| Crystal | Symmetry | System | Method | Result |
|---|---|---|---|---|
| Fe₂Pt | #194 | - | DFT-r2SCAN | energy above the hull (EAH) 121 meV atom⁻¹; cohesive energy 5.13 eV atom⁻¹; D(E_F) 0.51 per eV per atom; unrenormalized Sommerfeld coefficient γ_0 3.60 mJ/(mol K²); calculated density 13.11 g/cm3; spin-orbit-corrected formation energy per atom -0.120 eV atom⁻¹ |
| CoGeHYb | #129 | - | DFT-r2SCAN | energy above the hull (EAH) 0.0 meV atom⁻¹; cohesive energy 3.83 eV atom⁻¹; D(E_F) 1.07 per eV per atom; unrenormalized Sommerfeld coefficient γ_0 10.12 mJ/(mol K²); calculated density 9.17 g/cm3; spin-orbit-corrected formation energy per atom -0.605 eV atom⁻¹ |
| H₆IrK₄ | #229 | - | DFT-r2SCAN | energy above the hull (EAH) 68 meV atom⁻¹; cohesive energy 2.59 eV atom⁻¹; D(E_F) 0.21 per eV per atom; unrenormalized Sommerfeld coefficient γ_0 5.5 mJ/(mol K²); calculated density 2.40 g/cm3; spin-orbit-corrected formation energy per atom -0.356 eV atom⁻¹ |
| A15 IrV₃ | #223 | +3% uniaxial strain along [001] | PBEsol+DMFT | coefficient of the T-linear term in the electronic heat capacity 8.448 mJ/(mol K²) |
| F₁₂K₆Ti | #148 | - | DFT-r2SCAN | energy above the hull (EAH) 62 meV atom⁻¹; cohesive energy 3.95 eV atom⁻¹; D(E_F) 0.65 per eV per atom; unrenormalized Sommerfeld coefficient γ_0 28.9 mJ/(mol K²); calculated density 2.39 g/cm3 |
| MoN₃V₂ | #155 | - | PET-OMAD-S (machine-learned potential) | average linear thermal expansion coefficient at 300 K 5.906 ppm/K; Grüneisen coefficient at a temperature of 300 K 1.752; molar heat capacity at constant pressure and 300 K 105.78 J/(mol K); entropy at 298.15 K 75.54 J/(mol K) |
| Nb₃Ta₁₀ | #2 | - | DFT-r2SCAN | energy above the hull (EAH) 5 meV atom⁻¹; cohesive energy 7.61 eV atom⁻¹; D(E_F) 1.25 per eV per atom; unrenormalized Sommerfeld coefficient γ_0 38.4 mJ/(mol K²); calculated density 14.79 g/cm3; spin-orbit-corrected formation energy per atom -0.005 eV atom⁻¹ |
| Pd₆PtZn₅ | #71 | - | DFT-r2SCAN | energy above the hull (EAH) 15 meV atom⁻¹; cohesive energy 3.67 eV atom⁻¹; D(E_F) 0.28 per eV per atom; unrenormalized Sommerfeld coefficient γ_0 7.9 mJ/(mol K²); calculated density 11.32 g/cm3; spin-orbit-corrected formation energy per atom -0.528 eV atom⁻¹ |